DFT results

At the DFT (r2SCAN) level, Tm3SiC in Cmcm shows a unit cell volume of 411.4 Å³, a number of formula units Z of 4 and a volume per atom of 20.57 Å³. According to DFT (PBEsol), rock-salt CdS has a unit cell volume (8 atoms) of 156.7 Å³. According to DFT (PBEsol), Al<sub>2</sub>GeMgO<sub>6</sub> in R3 has a unit cell volume (hexagonal axes, 30 atoms) of 273.2 Å³. According to PET-OMat-S (machine-learned potential), Ag<sub>6</sub>CaY<sub>2</sub> in P6/mmm has a unit cell volume (Z = 1) of 205.2 Å³. According to PET-OMat-S (machine-learned potential), ordered NiGe<sub>0.5</sub>Si<sub>0.5</sub> in P2<sub>1</sub> has a unit cell volume of 98.65 Å³ and a number of atoms in the cell of 8. At the r2SCAN+rVV10 level, Ag<sub>3</sub>Ba<sub>2</sub>CuSb<sub>4</sub> in P-4m2 shows a unit cell volume (Z = 1) of 260.3 Å³ and a volume per atom of 26.03 Å³. At the DFT (r2SCAN) level, BNSb<sub>3</sub> in P-3 shows a unit cell volume (Z = 12) of 1390 Å³. At the SevenNet-0 (machine-learned potential) level, Ag<sub>7</sub>Cu in C2/m shows a unit cell volume (16 atoms) of 277.7 Å³.